Calculated properties

monoclinic Cu2Au3Al2 (C2/m) by DFT (r2SCAN) => interband ε2 (0.5 eV) 67, interband ε2 (0.75 eV) 45, interband ε2 (1 eV) 38, interband ε2 (1.25 eV) 30, interband ε2 (1.5 eV) 21, interband ε2 (2 eV) 15
rhombohedral YbAu3Ga7 (R-3c) by DFT (r2SCAN) => interband ε2 (0.5 eV) 89, interband ε2 (0.75 eV) 52, interband ε2 (1 eV) 45, interband ε2 (1.25 eV) 45, interband ε2 (1.5 eV) 44, interband ε2 (2 eV) 34
tetragonal Ti4MoCo5 (P4/mmm) by DFT (r2SCAN) => interband ε2 (3 eV) 29, interband ε2 (5 eV) 9.6
Zr3Ir2PtZn3 (P-62m) by DFT (r2SCAN) => interband ε2 (3 eV) 16, interband ε2 (5 eV) 10
RhAl7 (Fm-3m) by DFT (r2SCAN) => interband ε2 (0.5 eV) 145, interband ε2 (0.75 eV) 98, interband ε2 (1 eV) 70, interband ε2 (1.25 eV) 52, interband ε2 (1.5 eV) 39, interband ε2 (2 eV) 28
cubic V2CrRu (Fm-3m) by DFT (r2SCAN) => interband ε2 (3 eV) 27, interband ε2 (5 eV) 11
La2Zn3InAl4 (P-4m2) by DFT (r2SCAN) => interband ε2 (0.5 eV) 39, interband ε2 (0.75 eV) 40, interband ε2 (1 eV) 36, interband ε2 (1.25 eV) 38, interband ε2 (1.5 eV) 29, interband ε2 (2 eV) 29
tetragonal RuIr3Ga4 (I4/mmm) by DFT (r2SCAN) => interband ε2 (3 eV) 11, interband ε2 (5 eV) 7.0
tetragonal TiCd (P4/nmm) by DFT (r2SCAN) => interband ε2 (0.5 eV) 33, interband ε2 (0.75 eV) 42, interband ε2 (1 eV) 47, interband ε2 (1.25 eV) 32, interband ε2 (1.5 eV) 25, interband ε2 (2 eV) 24
tetragonal SrCu2Sn2 (I4/mmm) by DFT (r2SCAN) => interband ε2 (0.5 eV) 26, interband ε2 (0.75 eV) 13, interband ε2 (1 eV) 11, interband ε2 (1.25 eV) 8.4, interband ε2 (1.5 eV) 7.2, interband ε2 (2 eV) 12
Hf2Rh2Cu2InAl (P-4m2) by DFT (r2SCAN) => interband ε2 (0.5 eV) 42, interband ε2 (0.75 eV) 14, interband ε2 (1 eV) 13, interband ε2 (1.25 eV) 43, interband ε2 (1.5 eV) 20, interband ε2 (2 eV) 9.0
trigonal YPd2ZnGa2 (P-3m1) by DFT (r2SCAN) => interband ε2 (3 eV) 6.3, interband ε2 (5 eV) 6.6
orthorhombic Sr4AgGa3 (Pmm2) by DFT (r2SCAN) => interband ε2 (0.5 eV) 59, interband ε2 (0.75 eV) 31, interband ε2 (1 eV) 19, interband ε2 (1.25 eV) 18, interband ε2 (1.5 eV) 16, interband ε2 (2 eV) 9.7
cubic PtAlSi (F-43m) by DFT (r2SCAN) => interband ε2 (3 eV) 5.9, interband ε2 (5 eV) 13
cubic HfZrMoNi (F-43m) by DFT (r2SCAN) => interband ε2 (0.5 eV) 87, interband ε2 (0.75 eV) 74, interband ε2 (1 eV) 72, interband ε2 (1.25 eV) 59, interband ε2 (1.5 eV) 34, interband ε2 (2 eV) 19
cubic Fe2IrGe (F-43m) by DFT (r2SCAN) => interband ε2 (0.5 eV) 29, interband ε2 (0.75 eV) 21, interband ε2 (1 eV) 20, interband ε2 (1.25 eV) 15, interband ε2 (1.5 eV) 24, interband ε2 (2 eV) 28
orthorhombic Pt2PdSi (Cmcm) by DFT (r2SCAN) => interband ε2 (3 eV) 11, interband ε2 (5 eV) 7.4
orthorhombic Y2Ir3Si5 (Ibam) by DFT (r2SCAN) => interband ε2 (0.5 eV) 72, interband ε2 (0.75 eV) 38, interband ε2 (1 eV) 25, interband ε2 (1.25 eV) 18, interband ε2 (1.5 eV) 19, interband ε2 (2 eV) 12
Sr2NiRuO6 (I4/m) by r²SCAN+U => interband ε2 (3 eV) 4.2, interband ε2 (5 eV) 3.8
orthorhombic Ca2Au (Pnma) by DFT (r2SCAN) => interband ε2 (0.5 eV) 64, interband ε2 (0.75 eV) 37, interband ε2 (1 eV) 26, interband ε2 (1.25 eV) 24, interband ε2 (1.5 eV) 22, interband ε2 (2 eV) 12
orthorhombic BaGe6 (Cmcm) by DFT (r2SCAN) => interband ε2 (0.5 eV) 20, interband ε2 (0.75 eV) 9.5, interband ε2 (1 eV) 11, interband ε2 (1.25 eV) 10, interband ε2 (1.5 eV) 11, interband ε2 (2 eV) 22
tetragonal In3SbSe2 (I4/mmm) by r²SCAN+rVV10 => interband ε2 (3 eV) 17, interband ε2 (5 eV) 7.2
rhombohedral Ce2Ir3Cu (R-3m) by DFT (r2SCAN) => interband ε2 (0.5 eV) 112, interband ε2 (0.75 eV) 80, interband ε2 (1 eV) 58, interband ε2 (1.25 eV) 51, interband ε2 (1.5 eV) 38, interband ε2 (2 eV) 28
Lu5Tl3 (P63/mcm) by DFT (r2SCAN) => interband ε2 (3 eV) 9.4, interband ε2 (5 eV) 10